First-principles data

When AlTaNi₂ (space group Fm3̄m) is calculated with r²SCAN (remark: the crystal is unstable), the energy liberated by reaction with solid Al is 1.02 eV per Al atom.